Simulation summary

Compound, Space group, Theory, D(EF) [per eV per atom]
TaW5Mo6, Immm, r2SCAN, 0.43
anti-Th3P4-type Pr4Bi3, -, r²SCAN+rVV10, 0.84
Sr2Zn3In5, P-4m2, r2SCAN, 0.31
Zr5Ga3S, P63/mcm, r2SCAN, 0.59
Fe13Co2, C2/m, r2SCAN, 0.67
RbAgVTe3, P21/m, r²SCAN+rVV10, 0.30
ScMgZr2O, P4/mmm, r2SCAN, 0.55
MnFeIrAl, F-43m, r2SCAN, 0.43
Ba2MgAu4Ge3, P-4m2, r2SCAN, 0.37
WCrMnAl, F-43m, r2SCAN, 0.74
Sr3Ni4In4, I-43m, r2SCAN, 0.57
VNi6Sn, P4/mmm, r2SCAN, 0.60